Compound; Space group; Case; Method; Density [g/cm³]; Mean distance to the nearest neighbour [Å]; Lattice constant a [Å]; Lattice constant b [Å]; Lattice constant c [Å]; Mean distance from Nb to its 16 nearest neighbours [Å]
NbVCr₄; Pmma; superlattice with 2/2 periodicity; DFT-r2SCAN; 7.503; 2.497; 4.798; 4.783; 6.785; 2.859